Task: estimate the r2SCAN meta-GGA result for In7Ga(AsF6)8 (space group R-3).
Answer: unit-cell volume (hexagonal axes, 192 atoms) 2882 Å³

Q: What does HSE06 hybrid DFT give for InAl3As4 (space group Pc)?
A: The unit-cell volume (16 atoms) is 385.7 Å³.

Task: estimate the PET-MAD-S 1.6+D3(BJ) (machine-learned potential) result for Tl2Ga2Se3Te (space group P3m1).
Answer: unit-cell volume (8 atoms) 228.3 Å³

Q: What does vdW-DF3-opt1 give for Ba2SrBr6 (space group P-62m)?
A: The unit-cell volume is 281.3 Å³ and the number of atoms in the cell is 9.

Q: What does PET-OMat-S (machine-learned potential) give for Mn2Ru2PtNi3 (space group C2/m)?
A: The unit-cell volume is 205.3 Å³ and the number of atoms in the cell is 16.

Q: What does DFT-LDA give for CaPdO3 (space group Cmcm)?
A: The unit-cell volume is 214.6 Å³ and the number of atoms in the cell is 20.

Q: What does r2SCAN meta-GGA give for YRuSi (space group P4/nmm)?
A: The unit-cell volume (Z = 2) is 115.1 Å³.

Task: estimate the vdW-DF-cx result for SrCaNI (space group P-3m1).
Answer: unit-cell volume (8 atoms) 193.5 Å³

Task: estimate the PET-OMAD-S (machine-learned potential) result for AuGaSeTe (space group R3m).
Answer: unit-cell volume (hexagonal axes, 12 atoms) 326.0 Å³

Q: What does PET-OMat-S (machine-learned potential) give for Li3Ga (space group Fm-3m)?
A: The unit-cell volume is 255.8 Å³, the number of atoms in the cell is 16 and the volume per atom is 15.99 Å³.

Q: What does Stillinger-Weber (force field) give for Zn7S3TeSe3 (space group Cm)?
A: The unit-cell volume is 628.9 Å³ and the number of atoms in the cell is 28.

Task: estimate the r2SCAN meta-GGA result for TiNi (nickel titanium) (space group Imma).
Answer: unit-cell volume 219.0 Å³ and number of atoms in the cell 16

Task: estimate the PET-MAD-S 1.6 (machine-learned potential) result for K2Ge2PSb (space group P3m1).
Answer: unit-cell volume (6 atoms) 171.4 Å³

Q: What does r2SCAN meta-GGA give for SnSiGeSe6 (space group C2)?
A: The unit-cell volume (Z = 4) is 1031 Å³.

Task: estimate the r2SCAN meta-GGA result for AgGaSe2 (silver gallium diselenide) (space group Amm2).
Answer: unit-cell volume (8 atoms) 180.4 Å³

Task: estimate the PET-OMat-S (machine-learned potential) result for GeSiO4 (space group Cmmm).
Answer: unit-cell volume (12 atoms) 106.4 Å³